Calculated properties

| crystal | symmetry | functional | remark | result |
|---|---|---|---|---|
| PtAu2F8 | P21/c | r2SCAN shifted to the HSE06 gap | - | theoretical E_onset − E_g 0.49 eV; direct optical absorption onset E_onset at 10 μm⁻¹ 3.37 eV; direct absorption coefficient at 589 nm 0.00 per μm; ideal solar conversion efficiency of a 0.5 micron thick PV cell without phonon-assisted absorption 7.9 % |
| Sb on c-BN(001) | - | r2SCAN with HSE06 band edges | this method failed its lab check | n-type barrier height 2.81 eV; p-type barrier height 2.97 eV |